DFT results

Calculations on MgGeP$_{2}$ (space group I-42d, no. 122) with AMSET without the carriers' screening of phonons (r²SCAN's bands fitted to HSE06's, with spin-orbit coupling) yield an AMSET-calculated hole mobility μ$_{h}$ at 600 K of 49 cm2/V·s, a (S²σ)_max for hole doping (AMSET, T = 600 K) of 20.6 μW/(cm K²), a Seebeck coefficient calculated with AMSET at 600 K and a hole concentration of 10¹⁹ cm⁻³ of 372 uV/K, a p-type zT_max at 600 K for an assumed κ$_{lat}$ of 0.65, a μ$_{h}$ (AMSET, 600 K, second-best axis) of 43 cm2/V·s and a 1/τ$_{POP}$ (holes, pure crystal, 600 K) of 54.0 per ps.
With AMSET without the carriers' screening of phonons (r²SCAN's bands fitted to HSE06's, with spin-orbit coupling), we obtain for Mg$_{4}$TeSe$_{2}$S (space group Pmn2$_{1}$, no. 31) (temperature: 600, bands: hse06, carriers: holes, doping: 19) an AMSET-calculated hole mobility μ$_{h}$ at 600 K of 1 cm2/V·s, a μ$_{h}$ (AMSET, 600 K, second-best axis) of 1 cm2/V·s, a relative contribution of polar optical phonons to hole scattering in the pure crystal at 600 K of 88 %, a 1/τ$_{POP}$ (holes, pure crystal, 600 K) of 426.6 per ps, a hole mobility at p = 10¹⁹ cm⁻³ and 600 K (AMSET) of 1 cm2/V·s and a p-type conductivity at p = 10¹⁹ cm⁻³ and 600 K (AMSET) of 1 S/cm.
Calculations on SrTl$_{4}$Te$_{3}$ (space group I4/mcm, no. 140) (temperature: 600, bands: hse06, carriers: holes, doping: 19) with AMSET without the carriers' screening of phonons (r²SCAN's bands fitted to HSE06's, with spin-orbit coupling) yield an AMSET-calculated hole mobility μ$_{h}$ at 600 K of 46 cm2/V·s, a μ$_{h}$ (AMSET, 600 K, second-best axis) of 41 cm2/V·s, a relative contribution of polar optical phonons to hole scattering in the pure crystal at 600 K of 99 %, a 1/τ$_{POP}$ (holes, pure crystal, 600 K) of 152.9 per ps, a hole mobility at p = 10¹⁹ cm⁻³ and 600 K (AMSET) of 40 cm2/V·s and a p-type conductivity at p = 10¹⁹ cm⁻³ and 600 K (AMSET) of 64 S/cm.
With AMSET without the carriers' screening of phonons (r²SCAN's bands fitted to HSE06's, with spin-orbit coupling), we obtain for ternary skutterudite Ge$_{3}$Ir$_{2}$S$_{3}$ an AMSET-calculated hole mobility μ$_{h}$ at 600 K of 137 cm2/V·s, a (S²σ)_max for hole doping (AMSET, T = 600 K) of 8.9 μW/(cm K²), a Seebeck coefficient calculated with AMSET at 600 K and a hole concentration of 10¹⁹ cm⁻³ of 212 uV/K, a p-type zT_max at 600 K for an assumed κ$_{lat}$ of 0.39, a μ$_{h}$ (AMSET, 600 K, second-best axis) of 136 cm2/V·s and a 1/τ$_{POP}$ (holes, pure crystal, 600 K) of 48.1 per ps.